formula & symmetry & case & expt. & method & remark & result \\
\hline
ordered Mg$_{0.5}$Zn$_{2.5}$Pt & Immm, no. 71 & - & - & r²SCAN & - & unscreened Drude plasma energy 6.13 eV; lowest unscreened intraband plasma energy over electric-field directions 4.98 eV; lowest bulk plasmon energy 13.11 eV; −ε′/ε″ (633 nm) 0.83; α$_s$ (opaque sample) 29 %; T$_{lum}$ (film thickness 10 nm) 29 % \\
ordered GeTe$_{0.5}$S$_{0.5}$ & P2$_1$/m, no. 11 & - & - & r²SCAN & - & energy separation ΔE to the next valence band 0.56 eV \\
orthorhombic PdSn & - & - & band gap = 0 eV (B31, a metal, no gap) & r²SCAN & - & computed band gap 0.0 eV \\
Ti4SnN2Se & P-6m2 & - & - & r²SCAN & - & intraband plasma frequency 4.25 eV; root-mean-square Fermi velocity 4.37 ×10⁵ m/s; bulk resistivity × electron mean free path 13.4 ×10⁻¹⁶ Ω m²; minimum unscreened plasma frequency 2.74 eV; max. plasma freq. 4.83 eV; ρλ along the most favorable axis 10.3 ×10⁻¹⁶ Ω m² \\
BaPdS$_2$ (110) on a tetragonal HfO$_2$ (101) substrate & - & - & - & r2SCAN+rVV10 with HSE06 band edges & - & barrier height for holes going from BaPdS$_2$ to HfO$_2$ 3.02 eV; barrier height for electrons going from HfO$_2$ to BaPdS$_2$ -2.08 eV \\
ScSe (100)/Ru (10$\bar{1}$0) junction & - & - & - & r2SCAN+rVV10 & - & work of separation W$_{sep}$ 2.85 J/m2; shortest interatomic distance across the interface 2.47 Å; Φ(ScSe) − Φ(Ru) -1.87 eV \\
Mg$_3$RuO$_5$ & C2/c, no. 15 & - & - & r²SCAN & the magnetic order is undecided & largest atomic magnetic moment 1.14 μ_B; J$_s$ 0.25 T; absolute spin polarisation at the Fermi level 100 %; energy gain of the FM state over the most stable alternative spin configuration 1 meV per magnetic atom \\
AgZrTiS$_4$ & Imm2, no. 44 & - & - & r²SCAN & - & K/μ 3.34; longitudinal sound velocity 5.08 km/s; transverse speed of sound 2.35 km/s; Debye-averaged speed of sound 2.64 km/s; Debye temperature T$_D$ 286 K; minimal lattice thermal conductivity (k$_{min}$) 0.72 W/mK \\
VMn$_3$Rh$_4$ & Pmmm, no. 47 & - & - & r²SCAN & - & unscreened Drude plasma energy 3.62 eV; lowest unscreened intraband plasma energy over electric-field directions 2.77 eV; lowest bulk plasmon energy 9.20 eV; −ε′/ε″ (633 nm) 0.11; α$_s$ (opaque sample) 38 %; T$_{lum}$ (film thickness 10 nm) 17 % \\
BaMgIn & P4/nmm & - & - & r²SCAN & - & Fermi-level density of states 0.64 per eV per atom \\
Li2CaBr4 & C2/m & (110) surface, 8.1 Å film & - & PBEsol+D3(BJ) & - & surface electron affinity 2.4 eV \\
C$_{10}$H$_{14}$F$_3$NO$_3$S & P2$_1$, no. 4 & - & - & r2SCAN+rVV10 & - & conduction-band effective mass along b 21 m0 \\
Pr$_2$Zn$_3$Ge$_6$ & Cmcm, no. 63 & - & - & r²SCAN & - & unscreened Drude plasma energy 2.90 eV; lowest unscreened intraband plasma energy over electric-field directions 1.69 eV; lowest bulk plasmon energy 14.98 eV; α$_s$ (opaque sample) 44 %; T$_{lum}$ (film thickness 10 nm) 16 %; hyperbolic bandwidth 0.00 eV \\
V$_2$Fe$_3$ & I4/mmm, no. 139 & - & - & r²SCAN & - & maximum ρλ over the transport axes 10.6 ×10⁻¹⁶ Ω m²; spin polarisation of the current 0.0 % \\
Ag$_6$TeS$_2$ & C2/c, no. 15 & - & - & r²SCAN & - & r2SCAN-calculated gap in the absence of spin-orbit effects 0.52 eV \\
KPbInCl6 & P-31c & - & - & r2SCAN+rVV10 & - & basal-plane hole effective mass 14 m0; hole mass parallel to the c-axis 18 m0 \\